## TiN(100) [Fm3̄m] covered by K(110) [Im3̄m]
r²SCAN+rVV10 results
work of separation W_sep: 0.425 J m-2
minimum interfacial distance: 2.96 Å
contact potential difference V_CPD: -0.426 eV

## Pnma IrGe(011) on P21/m HfSe3(001)
r²SCAN+rVV10 results
remark: this method failed a lab check: work of separation
work of separation W_sep: 0.830 J m-2

## Ibam SiSe2(010) on Ia-3d Y3Al5O12(100)
r²SCAN+rVV10 results
work of separation W_sep: 0.416 J m-2
minimum interfacial distance: 2.51 Å
interface dipole: -0.598 eV

## GeTe(100) [Fm3̄m] covered by PbS(100) [Fm3̄m]
r²SCAN+rVV10 results
work of separation W_sep: 0.585 J m-2
minimum interfacial distance: 2.71 Å

## InSe(0001) [P6̄m2] covered by NiBr₂(0001) [R3̄m]
r²SCAN+rVV10 results
work of separation W_sep: 0.21 J m-2
minimum interfacial distance: 3.66 Å
interface dipole: -0.08 eV

## Pt(111) deposited on B-type pentoxide-structured Nb₂O₅(111)
r²SCAN+rVV10 results
remark: this method failed a lab check: a work of adhesion's change between two substrates
work of separation W_sep: 0.990 J m-2
work of adhesion Wad (at most 2γ_metal): 0.986 J m-2
contact angle (CA): 122 °

## PtSe₂(0001) [P3̄m1] covered by Sr₃SnO(111) [Pm3̄m]
r²SCAN+rVV10 results
work of separation W_sep: 1.45 J m-2
minimum interfacial distance: 3.10 Å
contact potential difference V_CPD: -2.03 eV

## Ba(110) on CaF2(111) (fluorite structure)
r²SCAN+rVV10 results
remark: this method failed a lab check: a work of adhesion's change between two substrates
work of separation W_sep: 0.30 J m-2
work of adhesion Wad (at most 2γ_metal): 0.30 J m-2
contact angle (CA): 104 °

## Cu(111) [Fm3̄m] covered by NbRh₃(111) [Pm3̄m], coincidence cell 3
r²SCAN+rVV10 results
work of separation W_sep: 3.87 J m-2
minimum interfacial distance: 2.44 Å
contact potential difference V_CPD: 0.330 eV

## Pnma Sr3SiO(100) on Fd-3m ZnAl2S4(110)
r²SCAN+rVV10 results
work of separation W_sep: 1.11 J m-2
minimum interfacial distance: 2.33 Å
interface dipole: -2.17 eV

## MgAg(100) [Pm3̄m] covered by Mo₃Ga(100) [Pm3̄n]
r²SCAN+rVV10 results
work of separation W_sep: 2.72 J m-2
minimum interfacial distance: 2.54 Å
contact potential difference V_CPD: 0.49 eV

## Sr₂TiO₄(001) [I4/mmm] covered by Bi₂O₃(101̄) [P2₁/c]
r²SCAN+rVV10 results
work of separation W_sep: 0.67 J m-2
minimum interfacial distance: 2.25 Å
interface dipole: 1.42 eV

## SiB₃(100) [Imma] covered by Zn₂SnO₄(001) [Imma] [spinel (100)], coincidence cell 3
r²SCAN+rVV10 results
work of separation W_sep: 4.61 J m-2
minimum interfacial distance: 1.47 Å
interface dipole: -1.38 eV

## La₂Zr₂O₇(110) [Fd3̄m] covered by Na₂O(110) [Fm3̄m]
r²SCAN+rVV10 results
work of separation W_sep: 1.24 J m-2
minimum interfacial distance: 2.09 Å
interface dipole: -0.72 eV

## TaRuSb(100) [F4̄3m] covered by KPrS₂(101̄4) [R3̄m]
r²SCAN+rVV10 results
work of separation W_sep: 1.53 J m-2
minimum interfacial distance: 2.55 Å
interface dipole: -1.33 eV

## Pb(111) deposited on rock salt-structured MgO(110)
r²SCAN+rVV10 results
remark: this method failed a lab check: a work of adhesion's change between two substrates
work of separation W_sep: 0.93 J m-2
work of adhesion Wad (at most 2γ_metal): 0.93 J m-2
contact angle (CA): 9 °
experiment: Pb on MgO: work of adhesion = 0.57 J/m² ((100) face, solid metal particles, ultrahigh vacuum, adsorption calorimetry)

## La(0001) [P6₃/mmc] covered by Li(111) [Im3̄m]
r²SCAN+rVV10 results
work of separation W_sep: 1.14 J m-2
minimum interfacial distance: 3.20 Å
contact potential difference V_CPD: -0.459 eV

## Ba₃Nb₂O₈(011̄2) [R3̄m] covered by GdScO₃(001) [Pnma]
r²SCAN+rVV10 results
work of separation W_sep: 1.48 J m-2
minimum interfacial distance: 2.28 Å
interface dipole: 0.48 eV

## Fm-3m Pt(100) on Fm-3m TiC(100)
r²SCAN+rVV10 results
work of separation W_sep: 3.61 J m-2
minimum interfacial distance: 2.11 Å
contact potential difference V_CPD: 1.23 eV

## RuAl(110) on IrSi(011) (MnP structure)
r²SCAN+rVV10 results
remark: this method failed its lab check
work of separation W_sep: 4.17 J m-2
work of adhesion Wad (at most 2γ_metal): 4.17 J m-2
contact angle (CA): 57 °

## Sr₃V₂O₈(0001) [R3̄m] covered by Ba₃V₂O₈(0001) [R3̄m]
r²SCAN+rVV10 results
work of separation W_sep: 1.57 J m-2
minimum interfacial distance: 2.66 Å
interface dipole: -0.317 eV

## Ni(001) deposited on wolframite-structured MgWO₄(010)
r²SCAN+rVV10 results
remark: this method failed a lab check: a work of adhesion's change between two substrates
work of separation W_sep: 1.01 J m-2
work of adhesion Wad (at most 2γ_metal): 1.01 J m-2
contact angle (CA): 131 °

## Pd(111) deposited on Hf-terminated orthorhombic perovskite-structured SrHfO₃(010)
r²SCAN+rVV10 results
remark: this method failed a lab check: a work of adhesion's change between two substrates
work of separation W_sep: 1.50 J m-2
work of adhesion Wad (at most 2γ_metal): 1.50 J m-2
contact angle (CA): 102 °

## CuPd(110) deposited on B-terminated aluminium diboride-structured ZrB₂(0001)
r²SCAN+rVV10 results
work of separation W_sep: 4.31 J m-2
work of adhesion Wad (at most 2γ_metal): 3.90 J m-2
contact angle (CA): 0 °
interface spacing: 1.82 Å